Computed values

Tl4Ba3S5 (P-3m1) by r²SCAN+rVV10 => magnetic moment 0.00 μB per formula unit
VFeCoGe (F-43m) by RPBE => magnetic moment 2.0 μB/formula unit
CsIr2As2 (I4/mmm) by r²SCAN+rVV10 => total magnetization per formula unit 0.00 μB
Rb3SnBr6 (R-3) by DFT-r2SCAN => total spin moment 0.00 μB per formula unit
SRO (SrRuO3) (Imma) by r²SCAN+D3(BJ)-ATM => total spin moment 2.0 μB per formula unit
Th3O4Br4 (C2/m) by DFT-r2SCAN => net moment per formula unit 0.00 μB
SrMg5 (P63/mmc) by DFT-r2SCAN => magnetic moment 0.00 μB/formula unit
Li3SmBi2 (P-3m1) by DFT-r2SCAN (remark: 4f moments left out) => net moment per formula unit 0.00 μB
Li6NiCl8 (Fm-3m) by DFT-r2SCAN => M_tot 0.00 μB per formula unit
BaIn2Cl6 (P-6c2) by DFT-r2SCAN => net magnetic moment 0.00 μB/formula unit
U2RhTl8 (P4/mmm) by OFR2 (remark: another spin order may be lower) => total magnetization per formula unit 4.56 μB
MnGaAlTe3Se (P3m1) by r²SCAN+rVV10 => net magnetic moment 0.00 μB/formula unit
Ba4HfO6 (R-3c) by DFT-r2SCAN => magnetic moment per formula unit 0.00 μB
CaLaHg6 (P-6m2) by DFT-r2SCAN => total spin moment 0.00 μB per formula unit
TiAgGe2 (P-1) by DFT-r2SCAN => magnetic moment 0.00 μB per formula unit
ScBeCF (P63mc) by DFT-r2SCAN => magnetic moment per formula unit 0.00 μB
samarium oxysulfide (Sm2O2S) (P-3m1) by DFT-r2SCAN (remark: 4f moments left out) => net magnetic moment 0.00 μB/formula unit
aluminium carbide (Al4C3) (R-3c) by DFT-r2SCAN => total spin moment per formula unit 0.00 μB
Sr3AlAs3 (Cmce) by DFT-HSE06 => M_tot 0.00 μB per formula unit
tin(IV) sulfide (SnS2) (P-3c1) by r²SCAN+rVV10 => net moment per formula unit 0.00 μB
K2MoOBr5 (I4mm) by DFT-r2SCAN (remark: another spin order may be lower) => magnetic moment per formula unit 1.00 μB
Pb2AlTaO6 (Fm-3m) by DFT-r2SCAN => net moment 0.00 μB/formula unit
Eu2Mg3H10 (C2/m) by DFT-r2SCAN => net magnetic moment 14.00 μB per formula unit
BaHg3ZnTe5 (P212121) by r²SCAN+rVV10 => total magnetic moment 0.00 μB per formula unit